DFT results

intermetallic WMoRh₃Al₇ in P312, #149 by DFT (r2SCAN) => volume of the unit cell (12 atoms) 175.3 Å³, volume per atom 14.61 Å³